{"formula": "CaCu4Zn4", "sg": "I4/m, #87", "xc": "DFT (r2SCAN)", "copper 3d occupation number per atom": 9.8, "occupied Cu 3d band center relative to the Fermi level [eV]": -3.23, "zinc 3d occupation number per atom": 10, "occupied Zn 3d band center relative to the Fermi level [eV]": -7.49}